| Compound | Space group | Method | Remark | Result |
|---|---|---|---|---|
| Ti4VRu3 | Pmmm | r²SCAN | metallic, and in good metals electrons carry most of the heat | bulk over shear modulus 1.94; longitudinal sound speed 6.55 km/s; transverse sound speed 3.62 km/s; mean sound speed 4.03 km/s; Debye temperature 490 K; minimum lattice thermal conductivity 1.3 W/(m K) |
| Mo3Rh2Pt | P-6m2 | HSE06 | - | volume 15 Å³ per atom |